DFT results

At the PET-MAD-S 1.6 (machine-learned potential) level, orthorhombic MgCuTe2 in Amm2 shows a lowest optical phonon at the zone centre (negative if imaginary) of 52.48 cm⁻¹.
According to PBEsol, tetragonal CuGa3P2Te2 in P-4m2 (on the lattice of CuGa3P2Se2) has a lowest optical phonon at the zone centre (negative if imaginary) of 22.02 cm⁻¹.
At the HSE06 level, tetragonal TaNbW6 in P4/mmm shows a lowest optical phonon at the zone centre (negative if imaginary) of 130.6 cm⁻¹.
According to HSE06, tetragonal ZnZr2Sn in I4/mmm has a lowest optical phonon at the zone centre (negative if imaginary) of 132.3 cm⁻¹.
At the SevenNet-l3i5 (machine-learned potential) level, LuHfN in P-6m2 (on the lattice of ScHfN) shows a lowest optical phonon at the zone centre (negative if imaginary) of 38.76 cm⁻¹.
At the r2SCAN level, ScAgSSe in R-3m shows a lowest optical phonon at the zone centre (negative if imaginary) of 63.73 cm⁻¹.
At the r2SCAN level, tetragonal MnSb2 in I4/mcm shows a lowest optical phonon at the zone centre (negative if imaginary) of 41.52 cm⁻¹.
According to HSE06, cubic Pd2AgZn in Fm-3m has a lowest optical phonon at the zone centre (negative if imaginary) of 136.8 cm⁻¹.
At the EAM (force field) level, cubic ZrNiCu4 in F-43m shows a lowest optical phonon at the zone centre (negative if imaginary) of 61.05 cm⁻¹.
According to PBEsol, rhombohedral Mg2Cd3S3Te2 in R3m (+1.6% uniaxial strain along [11-20], other dimensions held) has a lowest optical phonon at the zone centre (negative if imaginary) of 24.30 cm⁻¹.
At the PBEsol level, tetragonal V2Ru3 in I4/mmm shows a lowest optical phonon at the zone centre (negative if imaginary) of 91.57 cm⁻¹.
According to PBEsol, rhombohedral Ca2Mg3Cu in R-3m has a lowest optical phonon at the zone centre (negative if imaginary) of 60.65 cm⁻¹, a resistivity from phonons at 300 K (in the basal plane) of 14.57 μΩ cm, a resistivity from phonons at 300 K (along c) of 15.47 μΩ cm, an electron-phonon coupling constant λ of 0.317 and an electrons' mean free path at 300 K of 9.647 nm.
At the PET-OMAD-S (machine-learned potential) level, SrZrAg2Zn2 in P-3m1 shows a lowest optical phonon at the zone centre (negative if imaginary) of 70.86 cm⁻¹.
At the EAM (force field) level, orthorhombic Ti2CuAl3 in Cmmm (remark: doubtful: it relaxed to a cell whose proportions differ from the given one's by over 8%) shows a lowest optical phonon at the zone centre (negative if imaginary) of 121.2 cm⁻¹.
According to PBEsol, monoclinic Cd5S4Se in Cm (+4.5% uniaxial strain along [010]) has a lowest optical phonon at the zone centre (negative if imaginary) of 42.89 cm⁻¹.
According to PBEsol, MgIrNi2C in P4/mmm has a lowest optical phonon at the zone centre (negative if imaginary) of 120.8 cm⁻¹, a resistivity from phonons at 300 K (in the basal plane) of 36.20 μΩ cm, a resistivity from phonons at 300 K (along c) of 33.57 μΩ cm, an electron-phonon coupling constant λ of 0.614 and an electrons' mean free path at 300 K of 5.208 nm.
At the PBEsol level, monoclinic Si2O3 in P21/c shows a lowest optical phonon at the zone centre (negative if imaginary) of -114.1 cm⁻¹.
According to HSE06, tetragonal YNi2Si2 in I4/mmm has a lowest optical phonon at the zone centre (negative if imaginary) of 136.2 cm⁻¹.
At the MEAM (force field) level, AlN in F-43m (+3.6% shear strain between [001] and [110]) shows a lowest optical phonon at the zone centre (negative if imaginary) of 800.4 cm⁻¹.
At the HSE06 level, AlInGaBAs4 in Pm (at 6 GPa) shows a lowest optical phonon at the zone centre (negative if imaginary) of 54.44 cm⁻¹.
According to N12, trigonal Cd3HgS2Te2 in P3m1 (+2% uniaxial strain along [0001], other dimensions held) has a lowest optical phonon at the zone centre (negative if imaginary) of 22.04 cm⁻¹.
At the optPBE-vdW level, Y2PtAg in Fm-3m shows a lowest optical phonon at the zone centre (negative if imaginary) of 54.85 cm⁻¹.
According to PBEsol, hexagonal FeGa2Si in P63/mmc (-3.6% biaxial strain in the (0001) plane, other dimensions held) has a lowest optical phonon at the zone centre (negative if imaginary) of 115.8 cm⁻¹.
At the LDA level, Ca3Cd2Sb4 in C2/m shows a lowest optical phonon at the zone centre (negative if imaginary) of 44.13 cm⁻¹.
At the PBEsol+D3(BJ) level, AlSb (-1% uniaxial strain along [110]) shows a lowest optical phonon at the zone centre (negative if imaginary) of 330.5 cm⁻¹.
According to PBEsol, orthorhombic HfTi2GeO8 in Imm2 has a lowest optical phonon at the zone centre (negative if imaginary) of -115.0 cm⁻¹.
According to HSE06, rhombohedral YAgOS in R-3m has a lowest optical phonon at the zone centre (negative if imaginary) of 78.13 cm⁻¹.
At the SevenNet-0 (machine-learned potential) level, orthorhombic Fe2BiSbO8 in Immm (+2.4% uniaxial strain along [100], other dimensions held) shows a lowest optical phonon at the zone centre (negative if imaginary) of 72.41 cm⁻¹.
At the PET-OMat-S (machine-learned potential) level, rhombohedral TiTaCo3Ni in R3m shows a lowest optical phonon at the zone centre (negative if imaginary) of -55.11 cm⁻¹.
At the HSE06 level, orthorhombic Sr2Au in Pnnm (+1.2% biaxial strain in the (010) plane) shows a lowest optical phonon at the zone centre (negative if imaginary) of 27.22 cm⁻¹.
According to PET-OMat-S (machine-learned potential), trigonal In3GaSbAs3 in P3m1 has a lowest optical phonon at the zone centre (negative if imaginary) of 21.88 cm⁻¹.
At the PBEsol level, orthorhombic Mg7S3Te4 in Imm2 shows a lowest optical phonon at the zone centre (negative if imaginary) of 31.38 cm⁻¹.